Computed values

Cd5OS4 (I-4m2), Sb on S's site by the study of a defect (r²SCAN, along one configuration coordinate) → defect emission linewidth (FWHM) at room temperature 0.33 eV, Huang-Rhys factor of the defect 11.9